Simulation summary

Crystal	Symmetry	Functional	Energy above the convex hull [meV atom⁻¹]	Crystal density [g/cm^3]
triclinic SrZnCr(PO₄)₂	P1̄, triclinic	r²SCAN+U	37	4.22